DFT (LDA) run on rhombohedral NiTiCl6 [No. 146], free-standing 2D crystal, 2L finished: cleaving energy = 0.3 J/m^2
DFT (LDA) run on GeSb2S2Te2 [R3m], sheet, 2 layers finished: cleaving energy = 0.4 J/m^2
r2SCAN+D3(BJ) run on monoclinic BiSbTe3 [No. 12], free-standing 2D crystal, 2L finished: cleaving energy = 0.3 J/m^2
SevenNet-0+D3(BJ) (machine-learned potential) run on In3GaSe4 [Pm], sheet, 1 layer finished: cleaving energy = 0.3 J/m^2
PBE+D3(BJ) run on hexagonal TaSe2 [No. 194], free-standing 2D crystal, layer count 1 finished: cleaving energy = 0.6 J/m^2
PBE+D3(BJ) run on W2MoS6 [Cm], sheet, 1 layer finished: cleaving energy = 0.5 J/m^2
rev-vdW-DF2 run on rhombohedral C [No. 166], free-standing 2D crystal, 4L finished: cleaving energy = 0.4 J/m^2
PBE+D3(BJ) run on monoclinic SnSSe [No. 8], free-standing 2D crystal, 2L finished: cleaving energy = 0.4 J/m^2
rev-vdW-DF2 run on trigonal Mg3ICl5 [No. 157], free-standing 2D crystal, 2L finished: cleaving energy = 0.2 J/m^2
MACE-MPA-0+D3(BJ) (machine-learned potential) run on monoclinic WSSe [No. 8], free-standing 2D crystal, 3L finished: cleaving energy = 0.5 J/m^2
DFT (LDA) run on rhombohedral Ga3P3H2 [No. 160], free-standing 2D crystal, layer count 1 finished: cleaving energy = 0.3 J/m^2
SevenNet-0+D3(BJ) (machine-learned potential) run on rhombohedral AsSbI6 [No. 146], free-standing 2D crystal, 2L finished: cleaving energy = 0.2 J/m^2
DFT (LDA) run on InGaSe2 [R3m], sheet, 3 layers finished: cleaving energy = 0.2 J/m^2
PET-OMAD-S+D3(BJ) (machine-learned potential) run on rhombohedral InSe [No. 160], free-standing 2D crystal, 2L finished: cleaving energy = 0.5 J/m^2
SevenNet-l3i5+D3(BJ) (machine-learned potential) run on monoclinic Mo2S3Se [No. 6], free-standing 2D crystal, layer count 1 finished: cleaving energy = 0.5 J/m^2
SevenNet-l3i5+D3(BJ) (machine-learned potential) run on monoclinic HfZrSSe3 [No. 6], free-standing 2D crystal, layer count 1 finished: cleaving energy = 0.4 J/m^2